| formula | symmetry | functional | result |
|---|---|---|---|
| Sn1 V1 Zr1 | P4/nmm | optPBE-vdW | unit cell volume 119.0 Å³; number of atoms in the cell 6 |
| Sr2ZnGeN | P21/m | DFT-r2SCAN | unit cell volume 232.5 Å³; number of formula units Z 2 |
| BiSeBr | P63mc | DFT (LDA) | unit cell volume (Z = 2) 177.7 Å³ |
| SnNbSe4 | P2/m | r2SCAN+rVV10 | unit cell volume 434.7 Å³; number of atoms in the cell 18; volume per atom 24.15 Å³ |